Computed values

compound; symmetry; case; functional; result
rhombohedral AgZn7Al12; No. 148; -; r²SCAN; C15 -1.9 GPa
tetragonal Mn2CoPd9; No. 139; I4/mmm order with 56% unlike pairs; SevenNet-0 (machine-learned potential); volume 15.0 Å³/atom